## Ta$_2$TiVSi$_4$ (Pmm2)
PET-OMAD-S (machine-learned potential) results
cell volume V: 117.3 Å³
number of atoms in the cell: 8

## Hf$_4$CuAu (P4/mmm)
r²SCAN results
volume of the unit cell (6 atoms): 116.6 Å³

## Y$_5$Bi$_3$ (P6$_3$/mcm)
r²SCAN results
unit cell volume: 466.4 Å³
number of formula units Z: 2
volume per atom: 29.15 Å³

## rutile HfO$_2$
CHGNet 0.3.0 (machine-learned potential) results
unit-cell volume (6 atoms): 76.33 Å³